orthorhombic La₄Au₂O₉ [Pbcn]; DFT (r2SCAN); heat of formation: -2.63 eV per atom
monoclinic PbCd₂SeTe₂ [Cm], +0.75% uniaxial strain along [010]; DFT (LDA); energy relative to the unstrained structure: 0.161 meV atom⁻¹; σ_uniaxial (tensile > 0): 0.240 GPa